## Y2Sc3Se6 in C2/m
r²SCAN results
plasma frequency: 3.85 eV
rms Fermi velocity: 5.27 ×10⁵ m/s
resistivity times mean free path: 18.3 ×10⁻¹⁶ Ω m²
lowest plasma frequency: 3.56 eV
highest plasma frequency: 4.11 eV
resistivity times mean free path along best axis: 16.0 ×10⁻¹⁶ Ω m²

## Ga₅Rh₂Ba in Immm
r²SCAN results
plasma frequency: 4.48 eV
rms Fermi velocity: 6.02 ×10⁵ m/s
resistivity times mean free path: 15.2 ×10⁻¹⁶ Ω m²
lowest plasma frequency: 3.69 eV
highest plasma frequency: 5.58 eV
resistivity times mean free path along best axis: 10.1 ×10⁻¹⁶ Ω m²

## Au₂Er₅Sb in I4/mcm
r²SCAN results
plasma frequency: 2.25 eV
rms Fermi velocity: 2.56 ×10⁵ m/s
resistivity times mean free path: 26.9 ×10⁻¹⁶ Ω m²
lowest plasma frequency: 2.02 eV
highest plasma frequency: 2.65 eV
resistivity times mean free path along best axis: 21.0 ×10⁻¹⁶ Ω m²

## Np₃PaCs₄S₁₂ in Im3̄m
r2SCAN+rVV10 results
plasma frequency: 1.16 eV
rms Fermi velocity: 2.64 ×10⁵ m/s
resistivity times mean free path: 97.7 ×10⁻¹⁶ Ω m²
spin polarisation of current: 100 %